Formula & Symmetry & Functional & Electrons outside the atoms per formula unit \\
\hline
Ca9 In3 N2 & P-3m1 & r²SCAN & 0.47 \\
Ca5 P3 & I4/mcm & r2SCAN+rVV10 & 0.41 \\
Mg5Zr7 & Cm & r²SCAN & 0.10 \\
Ca1 Mg4 & Immm & r²SCAN & 0.33 \\
Cu2 Sb1 Sc5 & I4/mcm & r²SCAN & 0.26 \\
Hf8 In1 & I4/mmm & r²SCAN & 0.14 \\
C1 La6 N2 O2 & C2/m & r²SCAN & 0.14 \\